Simulation summary

Co$_2$Mn$_3$NiO$_8$ (C2/m)
functional: DFT-r2SCAN
remark: the magnetic order is undecided
magnetic moment: 7.0 μB/formula unit